r2SCAN+U predicts that NpK₂RbBr₆ (P2₁/c) has a mean Bader atomic volume of rubidium of 29.1 Å3, a mean Bader atomic volume of potassium of 23.7 Å3, a mean Bader atomic volume of neptunium of 22.1 Å3 and a mean Bader atomic volume of bromine of 46.3 Å3.
r2SCAN+U predicts that hexagonal potassium hexafluorochromate(IV) has an effective density of states for holes at T = 300 K of 1.6e+21 cm^-3, an energy separation to the next valence band of the same spin of 0.00 eV and an energy separation between the spin-up and spin-down valence-band maxima of 1.54 eV.
r2SCAN+rVV10 predicts that beryllium telluride (P-3m1) has a formation energy relative to the convex hull of 108 meV/atom, an energy of cohesion of 3.55 eV/atom, a crystal density of 4.81 g/cm^3 and a formation energy per atom including spin-orbit coupling of -0.342 eV/atom. Measurements on BeTe (F-43m) find a cohesive energy of 661 kJ/mol (heats of formation). Measurements on BeTe (zincblende, F-43m) find a density of 5.09 g/cm³ (calculated density).
r2SCAN+rVV10 predicts that plutonium ditelluride (P4/nmm) has an optical reflectivity R at 450 nm of 30 %, an optical reflectivity R at 550 nm of 30 %, an optical reflectivity R at 633 nm of 41 % and an optical reflectivity R at 650 nm of 43 %.
r2SCAN+rVV10 predicts that germanium arsenide (R3m) (300 K) has a median velocity of phonons carrying heat along the best-conducting direction of 2.0 km s⁻¹ and a median heat-carrier lifetime in the most thermally conductive direction of 54 ps.
r2SCAN meta-GGA predicts that Co₂CrMo (P4/mmm) has an unscreened free-electron (Drude) plasma energy of 5.24 eV, a minimum Drude plasma frequency over polarization directions of 4.77 eV, a lowest plasmon frequency of 9.67 eV, an opaque-surface solar absorptance α_sol of 36 %, a daylight transmittance of a 10 nm film of 11 % and a width of the photon-energy range with hyperbolic dispersion of 0.00 eV.
r2SCAN meta-GGA predicts that Pt₂Pd₃Rh (P4/mmm) has a minimum Rh–Pd interatomic distance of 2.73 Å, a shortest Pd–Pd distance of 2.74 Å and a shortest Pt–Pt distance of 2.74 Å.
r2SCAN+U predicts that chromium arsenate (Imma) has a ΔE_f of -1.82 eV/atom. In experiments on CrAsO4 (phase not stated), the formation enthalpy is -1062.1 kJ/mol (298.15 K).
r2SCAN meta-GGA gives CoTa₂Si₂ (C2/m) (remark: metallic, and in good metals electrons carry most of the heat) a bulk modulus divided by modulus of rigidity of 1.79, a longitudinal wave velocity of 5.94 km s⁻¹, a shear sound velocity of 3.36 km s⁻¹, a mean acoustic wave velocity of 3.74 km s⁻¹, a Debye temperature (Θ_D) of 462 K and a glass limit of κ_lat of 1.2 W/(m K).
r2SCAN meta-GGA predicts that In₂Pt₃NiLa₂ (P3m1) has a minimum Ni–In interatomic distance of 2.68 Å, a minimum Pt–In interatomic distance of 2.73 Å, a minimum La–Ni interatomic distance of 2.86 Å and a minimum La–Pt interatomic distance of 2.98 Å.
r2SCAN meta-GGA gives Nb₂Ba₄TeO₁₂ (R3m) a max. phonon frequency of 863 1/cm, a frequency of the highest longitudinal optical (LO) mode at the Γ point of 863 1/cm, a mean phonon frequency of 316 1/cm, a Debye temperature from the mean lattice vibrational frequency of 605 K, a widest gap in the phonon density of states of 53 1/cm and a vibrational zero-point energy of 58.7 meV/atom.
r2SCAN meta-GGA gives RhCaGe₂ (Cmcm) a zz component of the Ca electric-field-gradient tensor in its principal axis system of -2.13 ×10²¹ V/m², a quadrupole asymmetry parameter for calcium of 0.77, a magnitude of e²qQ/h at the Ca site of 2.10 MHz, a max. NQR freq. (Ca) of 0.422 MHz, a zz component of the Rh electric-field-gradient tensor in its principal axis system of -4.60 ×10²¹ V/m² and a quadrupole asymmetry parameter for rhodium of 0.10.